Np2Pu3NbN6 [C2/m] | HSE06 hybrid DFT | calculated band gap: 0.0 eV
MgMnPtO6 [P-31c] | r2SCAN meta-GGA | calculated band gap: 0.0 eV
Ti5Ru3 [P4/mmm], +2.4% (100) biaxial strain | HSE12s | calculated band gap: 0.0 eV
TiV4W [F-43m], +2% biaxial strain in the (001) plane, other dimensions held | HSE06 hybrid DFT | calculated band gap: 0.0 eV
PtAgAu4 [Cmmm] | r2SCAN meta-GGA | calculated band gap: 0.0 eV
Ta2Ti3Ir [R-3m] | HSE06 hybrid DFT | calculated band gap: 0.0 eV
In11S16 [R-3m] | r2SCAN meta-GGA | calculated band gap: 0.0 eV
chalcopyrite cadmium tin diarsenide [I-42d] | HISS | calculated band gap: 0.6 eV; vs measured: band gap = 0.26 eV (chalcopyrite, 0 K)
AgZrF5 [Immm] | HSE06 hybrid DFT | calculated band gap: 5.0 eV
YHOSe [P21/m] | HSE06 hybrid DFT | calculated band gap: 3.1 eV
Ag2OF2 [C2/m] | HSE06 hybrid DFT | calculated band gap: 1.6 eV
Zn6Te5S [P31m] | HSE06 hybrid DFT | calculated band gap: 2.0 eV
Li2B12H12 [P21/c] | HSE06 hybrid DFT | calculated band gap: 6.9 eV
PaVO5 [C2/c] | HSE06 hybrid DFT | calculated band gap: 4.4 eV
Ag13In3 [Amm2], +2% uniaxial strain along [100] | r2SCAN meta-GGA | calculated band gap: 0.0 eV
Ta2Nb4C3 [P3m1] | r2SCAN meta-GGA | calculated band gap: 0.0 eV
K3La2PuS6 [C2/m] | r2SCAN+rVV10 | calculated band gap: 1.0 eV
Sr3Al2WO9 [P-3m1] | GW (G₀W₀@r2SCAN) | calculated band gap: 4.3 eV
Cd3Zn4Se7 [R3m], -2% (0001) biaxial strain | GW (G₀W₀@r2SCAN) | calculated band gap: 1.7 eV
Ge2SeTe [Cm], (001) biaxial strain, ε∥ = +3%, ε⊥ = 0 | r2SCAN meta-GGA | calculated band gap: 0.6 eV
NiRhTaO6 [P42nm] | HSE06 hybrid DFT | calculated band gap: 1.2 eV
Ca2Ga4SnGe [Cmmm] | HSE06 hybrid DFT | calculated band gap: 0.0 eV
Be12GeSi8B3C9N3 [P63cm] | HSE06 with spin-orbit coupling | calculated band gap: 2.1 eV
IrGaS [Pmn21] | HSE06 hybrid DFT | calculated band gap: 1.3 eV
Sc3Ag2C [Cmmm] | r2SCAN meta-GGA | calculated band gap: 0.0 eV
Bi2Te2O7 [C2/m], +1% uniaxial strain along [100] | optB88-vdW | calculated band gap: 2.6 eV
PbMg4SeTe4 [I4/mmm] | DFT-LDA | calculated band gap: 0.4 eV
VNiPd [Pmmn] | r2SCAN meta-GGA | calculated band gap: 0.0 eV
IrNiSi [P4/nmm], at 1.5 gigapascals | PBEsol+DMFT | calculated band gap: 0.0 eV
Ta2ZnGa3 [R-3m] | r2SCAN+SOC | calculated band gap: 0.0 eV
SrMg2Ag4, (100)-cut slab, ~11 Å thick, indexed on the ordered crystal's axes, outermost Ag replaced by Pd | DFT (PBEsol) | calculated band gap: 0.0 eV
Co2Cu2Al [I4/mmm], (001) facet, 21.3 Å thick film | DFT (PBEsol) | calculated band gap: 0.0 eV